First-principles data

formula & symmetry & theory & result \\
\hline
orthorhombic Ba$_{2}$MgS$_{5}$Zr & Cmc2$_{1}$ & r2SCAN+rVV10 & electron DOS mass m$_{de}$ 1.0 m_e; effective conduction band density of states (300 K) 2.6e+19 cm⁻³; energy separation to the next conduction band 0.20 eV; hole eff. mass 1.4 m_e; hole density-of-states effective mass 1.4 m_e; effective density of states in the valence band at 300 K 4.3e+19 cm⁻³ \\
double perovskite NiO$_{6}$RuY$_{2}$ & - & r2SCAN+U & electron DOS mass m$_{de}$ 10 m_e; effective conduction band density of states (300 K) 8.3e+20 cm⁻³; ΔE to next CB (same spin) 0.00 eV; E$_{CBM}$(opposite spin) − E$_{CBM}$ 1.34 eV; hole eff. mass 3.1 m_e; hole density-of-states effective mass 3.2 m_e \\
monoclinic Br$_{5}$RbU & C2/c & r2SCAN+U & electron DOS mass m$_{de}$ 15 m_e; effective conduction band density of states (300 K) 1.4e+21 cm⁻³; ΔE to next CB (same spin) 0.21 eV; hole eff. mass 20 m_e; hole density-of-states effective mass 9.0 m_e; effective density of states in the valence band at 300 K 6.8e+20 cm⁻³ \\
trigonal CaEu$_{2}$I$_{6}$ & P$\bar{3}$1m & r2SCAN+rVV10 & electron DOS mass m$_{de}$ 1.0 m_e; effective conduction band density of states (300 K) 2.6e+19 cm⁻³; ΔE to next CB (same spin) 0.22 eV; E$_{CBM}$(opposite spin) − E$_{CBM}$ 0.40 eV; hole density-of-states effective mass 27 m_e; effective density of states in the valence band at 300 K 3.6e+21 cm⁻³ \\
triclinic C$_{10}$H$_{12}$ClNO$_{2}$ & P$\bar{1}$ & r2SCAN+rVV10 & electron DOS mass m$_{de}$ 5.4 m_e; effective conduction band density of states (300 K) 3.1e+20 cm⁻³; energy separation to the next conduction band 0.05 eV; hole eff. mass 5.7 m_e; hole density-of-states effective mass 5.8 m_e; effective density of states in the valence band at 300 K 3.5e+20 cm⁻³ \\
La2MgMnSe5 & Cmc21 & DFT (r2SCAN) & electron DOS mass m$_{de}$ 0.77 m_e; effective conduction band density of states (300 K) 1.7e+19 cm⁻³; ΔE to next CB (same spin) 0.44 eV; hole eff. mass 1.9 m_e; hole density-of-states effective mass 1.7 m_e; effective density of states in the valence band at 300 K 5.3e+19 cm⁻³ \\
tetragonal BiF$_{8}$KSr$_{2}$ & I4/mmm & DFT (r2SCAN) & electron DOS mass m$_{de}$ 5.9 m_e; effective conduction band density of states (300 K) 3.6e+20 cm⁻³; energy separation to the next conduction band 0.44 eV; hole eff. mass 5.2 m_e; hole density-of-states effective mass 8.0 m_e; effective density of states in the valence band at 300 K 5.6e+20 cm⁻³ \\
cubic AgBr$_{6}$Fr$_{2}$Tb & Fm$\bar{3}$m & r2SCAN+rVV10 & electron DOS mass m$_{de}$ 0.30 m_e; effective conduction band density of states (300 K) 4.1e+18 cm⁻³; energy separation to the next conduction band 0.29 eV; hole eff. mass 0.82 m_e; hole density-of-states effective mass 6.8 m_e; effective density of states in the valence band at 300 K 4.5e+20 cm⁻³ \\
monoclinic O$_{7}$P$_{2}$Tc & P2$_{1}$ & DFT (r2SCAN) & electron DOS mass m$_{de}$ 5.2 m_e; effective conduction band density of states (300 K) 3e+20 cm⁻³; ΔE to next CB (same spin) 0.01 eV; hole eff. mass 7.1 m_e; hole density-of-states effective mass 6.9 m_e; effective density of states in the valence band at 300 K 4.6e+20 cm⁻³ \\
trigonal BiF$_{6}$KMg & P$\bar{3}$1c & DFT (r2SCAN) & electron DOS mass m$_{de}$ 1.4 m_e; effective conduction band density of states (300 K) 4.3e+19 cm⁻³; energy separation to the next conduction band 0.23 eV; hole eff. mass 11 m_e; hole density-of-states effective mass 23 m_e; effective density of states in the valence band at 300 K 2.7e+21 cm⁻³ \\
tetragonal Cl$_{5}$FK$_{2}$Re & I4mm & r2SCAN+rVV10 & electron DOS mass m$_{de}$ 12 m_e; effective conduction band density of states (300 K) 1.1e+21 cm⁻³; ΔE to next CB (same spin) 0.07 eV; hole eff. mass 2.3 m_e; hole density-of-states effective mass 3.5 m_e; effective density of states in the valence band at 300 K 1.7e+20 cm⁻³ \\
Li6NBr2Cl & I4/m & DFT (r2SCAN) & electron DOS mass m$_{de}$ 0.38 m_e; effective conduction band density of states (300 K) 6e+18 cm⁻³; energy separation to the next conduction band 1.22 eV; hole eff. mass 8.9 m_e; hole density-of-states effective mass 9.7 m_e; effective density of states in the valence band at 300 K 7.6e+20 cm⁻³ \\
monoclinic C$_{4}$Fe$_{3}$O$_{12}$Pb & C2 & r2SCAN+U & electron DOS mass m$_{de}$ 5.1 m_e; effective conduction band density of states (300 K) 2.9e+20 cm⁻³; ΔE to next CB (same spin) 0.00 eV; E$_{CBM}$(opposite spin) − E$_{CBM}$ 0.19 eV; hole eff. mass 30 m_e; hole density-of-states effective mass 8.7 m_e \\
CsRb2GeF7 & P4/mbm & DFT (r2SCAN) & electron DOS mass m$_{de}$ 0.59 m_e; effective conduction band density of states (300 K) 1.2e+19 cm⁻³; energy separation to the next conduction band 1.10 eV; hole eff. mass 2.3 m_e; hole density-of-states effective mass 11 m_e; effective density of states in the valence band at 300 K 9.1e+20 cm⁻³ \\
monoclinic RbSb$_{3}$Se$_{5}$ & P2$_{1}$/c & r2SCAN+rVV10 & electron DOS mass m$_{de}$ 1.1 m_e; effective conduction band density of states (300 K) 2.9e+19 cm⁻³; energy separation to the next conduction band 0.03 eV; hole eff. mass 1.2 m_e; hole density-of-states effective mass 1.3 m_e; effective density of states in the valence band at 300 K 3.7e+19 cm⁻³ \\
sphene (calcium titanosilicate) & C2/c & DFT (r2SCAN) & electron DOS mass m$_{de}$ 3.1 m_e; effective conduction band density of states (300 K) 1.4e+20 cm⁻³; energy separation to the next conduction band 0.05 eV; hole eff. mass 3.3 m_e; hole density-of-states effective mass 6.5 m_e; effective density of states in the valence band at 300 K 4.1e+20 cm⁻³ \\